Crystal & Space group & Method & Result \\
\hline
Pd₃Ni₃GeSi₂ & No. 174 & PBEsol & cell volume V (9 atoms) 113.8 Å³ \\
LaBr₂F & No. 160 & r2SCAN+rVV10 & unit cell volume (hexagonal axes, 12 atoms) 321.2 Å³ \\